- NiB (I41/amd): DFT-PBEsol unit cell volume 125.7 Å³, number of formula units Z 8
- BaIr₂Zn₃ (Cmcm): DFT-r2SCAN unit cell volume 466.3 Å³, number of atoms in the cell 24
- Mg₃EuGe₃ (Cmcm): PBE+U unit cell volume (28 atoms) 649.3 Å³
- C24H32N8O6S2 (P-1): r2SCAN+rVV10 unit cell volume 678.2 Å³, number of atoms in the cell 72
- 4H-Ge (P6₃/mmc): DFT (LDA) unit cell volume (8 atoms) 182.0 Å³, volume per atom 22.75 Å³
- KAgO₂ (C2/c): DFT-PBEsol unit cell volume (Z = 4) 312.8 Å³
- Zn₇MnV₁₆O₄₈ (C2/m): DFT-r2SCAN unit cell volume (144 atoms) 1603 Å³, volume per atom 11.13 Å³
- PdNi₅Te₆Se₂ (R3m): DFT-r2SCAN unit cell volume (hexagonal axes, Z = 3) 889.0 Å³